Calculated properties

Calculations on wadeite-type SnRb2Si3O9 with r2SCAN yield a mean Rb Bader volume of 25.1 Å^3, a mean Sn Bader volume of 9.4 Å^3, a mean Si Bader volume of 2.8 Å^3 and a mean O Bader volume of 16.2 Å^3. With r2SCAN, we obtain for monoclinic ZnSc6P2S3 in C2/m a mean Sc Bader volume of 10.9 Å^3, a mean Zn Bader volume of 26.4 Å^3, a mean P Bader volume of 27.0 Å^3 and a mean S Bader volume of 25.2 Å^3. With r²SCAN+rVV10, we obtain for K3Ce2ZrSe6 in C2/m a mean K Bader volume of 21.4 Å^3, a mean Ce Bader volume of 21.4 Å^3, a mean Zr Bader volume of 15.6 Å^3 and a mean Se Bader volume of 38.2 Å^3. Calculations on orthorhombic GaIr2Y6 in Immm with r2SCAN yield a mean Y Bader volume of 20.7 Å^3, a mean Ir Bader volume of 33.3 Å^3 and a mean Ga Bader volume of 39.5 Å^3.